First-principles data

r2SCAN meta-GGA gives AgGeS3Sb (P21/c) a volume of the conventional unit cell (Z = 4) of 566.6 Å³.
DFT (PBEsol) gives CGe3Si4 (P-43m) a unit cell volume of 144.6 Å³, a number of atoms in the cell of 8 and a volume per atom of 18.08 Å³.
PET-OMAD-S (machine-learned potential) gives Na2Nb2SSe3 (P3m1) a unit cell volume of 154.9 Å³ and a number of formula units Z of 1.
r2SCAN meta-GGA gives B2La2N4Th (Immm) a volume of the conventional unit cell (Z = 2) of 250.6 Å³ and a volume per atom of 13.92 Å³.
r²SCAN+rVV10 gives Au2RbSb2 (C2/m) a volume of the conventional unit cell of 265.5 Å³ and a number of atoms in the cell of 10.
optB86b-vdW gives Se3Ta2Te (P63mc) a volume of the unit cell of 275.3 Å³, a number of atoms in the cell of 12 and a volume per atom of 22.94 Å³.
MEAM (force field) gives TiPt8 (I4/mmm) a cell volume V of 272.9 Å³ and a number of atoms in the cell of 18.
r²SCAN+D3 gives Bi2Eu2S5 (P-3m1) a cell volume of 232.1 Å³ and a number of atoms in the cell of 9.
r2SCAN meta-GGA gives AuCCoY2 (P4/mmm) a cell volume V of 90.90 Å³, a number of atoms in the cell of 5 and a volume per atom of 18.18 Å³.
r²SCAN+D3(BJ)-ATM predicts that O6ScY3 (R3) has a unit cell volume (hexagonal axes, Z = 3) of 409.6 Å³.
r2SCAN meta-GGA predicts that Hg2InKSe4 (I222) has a unit cell volume (16 atoms) of 503.5 Å³.
MACE-MPA-0 (machine-learned potential) predicts that Pd2GaSb (Pmn21) has a unit cell volume of 146.0 Å³, a number of formula units Z of 2 and a volume per atom of 18.25 Å³.